DFT results

crystal, space group, case, theory, remark, result
TiSnO4 (titanium tin oxide), "P2/c, no. 13", (11-1)-oriented surface, r²SCAN, "on (11−1), nearest to O and Sn", r²SCAN barrier height ΔE‡ for dissociating adsorbed H2 0.09 eV; r²SCAN transition state energy for dissociative chemisorption of H2 -0.08 eV
Zr7N8 (zirconium nitride), "P-1, no. 2", (-212)-oriented surface, r²SCAN, "on (−212), next to N and Zr", r²SCAN barrier height ΔE‡ for dissociating adsorbed H2 0.52 eV; r2SCAN H2(g) dissociative chemisorption barrier 0.388 eV; H2 dissociated-state energy with the fragments next to each other (r2SCAN meta-GGA) -0.16 eV; r²SCAN transition state energy for dissociative chemisorption of H2 0.39 eV
VNiSb (vanadium nickel antimonide), "F-43m, no. 216", (311)-oriented surface, r²SCAN, "on the Ni side of (311), nearest to Ni", r²SCAN barrier height ΔE‡ for dissociating adsorbed H2 0.28 eV; r²SCAN transition state energy for dissociative chemisorption of H2 -0.31 eV; H2 dissociated-state energy with the fragments next to each other (r2SCAN meta-GGA) -1.28 eV